Computed values

Q: What does DFT (r2SCAN) give for V6RuIr intermetallic (Amm2)?
A: The spectral width of the hyperbolic regime is 0.00 eV and the mean imaginary part of the interband dielectric function from 800 to 2500 nm is 61.